Simulation summary

Ir6RuMn2 in P-1, triclinic by r²SCAN → EFG Vzz (Mn) 1.28 ×10²¹ V/m², EFG asymmetry parameter η at the Mn site 0.89, modulus of the manganese nuclear quadrupole coupling e²Qq/h 10.2 MHz, highest-frequency Mn NQR line 2.75 MHz, EFG Vzz (Ru) -3.81 ×10²¹ V/m²
AgGeF5 in C2/c, monoclinic by r²SCAN → root-mean-square displacement of fluorine atoms along a at 298 K 0.156 Å, rms vibrational amplitude of F in the b direction at 298 K 0.149 Å, root mean square atomic displacement (F, ∥ c, 298 K) 0.157 Å
OsRb2Br4Cl2 in C2/m, monoclinic, recoil-free γ-ray resonance absorption by osmium-189 by r²SCAN+rVV10 → Os Mössbauer isomer shift with respect to the ¹⁸⁹Ir source 1.02 mm/s
Al2NbZr3C2 in P3m1, trigonal by r²SCAN → formation energy per atom -0.70 eV per atom
FeLaO3 in P4mm, tetragonal by r²SCAN+U shifted to the HSE06 gap → long-wavelength index of refraction 2.27, electronic contribution to the dielectric constant 5.13, refractive index at 589 nm 2.35, double refraction at long wavelengths 0.008, double refraction for 589 nm light 0.009, constringence 21
Hf8Rh3Ag in P4/mmm by r²SCAN → shear elastic modulus 61.5 GPa, Young's modulus 162 GPa, Poisson's coefficient ν 0.31, volumetric mass density 13.4 g/cm³, bulk modulus of elasticity 145 GPa, universal anisotropy index A^U 0.28
La2PTe in R3m by r²SCAN+rVV10 → La–P nearest-neighbor distance 2.96 Å, La–Te nearest-neighbor distance 3.31 Å
rhombohedral Al4C3 in R-3m by r²SCAN with spin–orbit coupling → intrinsic carrier concentration ni at T = 900 K 6.6e+15 cm^-3
Ti3PSe3 in I4132 by r²SCAN → plasma energy 0.75 eV, root-mean-square Fermi velocity 1.36 ×10⁵ m/s, interconnect figure of merit ρλ 130 ×10⁻¹⁶ Ω m²
NbAlSrBaO6 in F-43m, cubic, fluorine at an interstitial site by r²SCAN, against HSE06's band edges → donor CTL below the CB minimum 2.14 eV, acceptor ionization energy 2.35 eV, ionization energy of the deepest defect level, measured from the nearer band edge 2.14 eV
Na2NiCO7P in P1, triclinic by r²SCAN+U → Ni 3d partial density of states at the Fermi level per eV per Ni atom 0.38, C 2p partial density of states at the Fermi level per eV per C atom 0.001, P 3p partial density of states at the Fermi level per eV per P atom 0.007, O 2p partial density of states at the Fermi level per eV per O atom 0.19
Ga2O3 glass, phosphorus dopant on an oxygen site by HSE (remark: this method missed its lab check; a learned potential made the glass) → std. dev. over sites, vertical level vs. VBM, 0 → +1 0.52 eV, std. dev. over sites, vertical level vs. VBM, -1 → 0 0.11 eV
Ga8Cu4Y in I4/mmm, tetragonal by r²SCAN → avg. Bader vol. (Y) 15.7 Å3, avg. Bader vol. (Cu) 13.4 Å3, avg. Bader vol. (Ga) 16.1 Å3
InGeTe3 glass by r²SCAN+rVV10 (remark: a learned potential made the glass) → harmonic specific heat at 500 K 0.217 J g⁻¹ K⁻¹, harmonic specific heat at 600 K 0.217 J g⁻¹ K⁻¹
GaVPt2 in I4/mmm, tetragonal by r²SCAN → largest atom-resolved magnetic moment 1.94 Bohr magnetons, magnetization 0.00 T, absolute value of the spin polarization at EF 0.00 %, energy advantage of parallel spin alignment over the best alternative arrangement -55 meV per magnetic atom
SbTe3 in C2/m by r²SCAN+rVV10 → bare conduction-electron plasma energy Ep 9.69 eV, smallest principal Drude plasma energy ħω_p 9.34 eV, lowest-energy plasmon 5.48 eV, plasmonic figure of merit −ε′/ε″ at 633 nm 5.8, opaque-surface solar absorptance α_sol 6 %, VLT (10 nm film) 27 %